Computed values

Within hybrid DFT (HSE06), a defect pair of a substitutional sulfur impurity at the oxygen site and copper in an interstitial position in monoclinic HfO₂ (remark: a level of S_O–Cu_i may be missing) is found to have a metastable (5+/4+) transition level above the valence band of 0.86 eV, a metastable (5+/4+) transition level below the conduction band of 4.82 eV, a metastable (4+/3+) transition level above the valence band of 1.89 eV, a metastable (4+/3+) transition level below the conduction band of 3.80 eV, a metastable (3+/2+) triple donor level above the valence band of 1.13 eV and a metastable (3+/2+) triple donor level below the conduction band of 4.56 eV.

Within hybrid DFT (HSE06), a defect pair of a substitutional arsenic impurity at the nitrogen site and fluorine in an interstitial position in alpha-GaN (remark: the host may rearrange around As_N–F_i(+1); As_N–F_i can rearrange into a lower defect) is found to have a metastable (2+/1+) double donor level above the valence band of 0.49 eV, a metastable (2+/1+) double donor level below the conduction band of 2.71 eV, a metastable (1+/0) donor level above the valence band of 1.63 eV and a metastable donor ionization energy (1+/0) of 1.57 eV.

A defect pair of a substitutional yttrium impurity at the aluminum site and hydrogen in an interstitial position in sapphire (Al₂O₃) was studied in DFT (r2SCAN), where its metastable acceptor ionization energy (0/1−) equals 3.41 eV.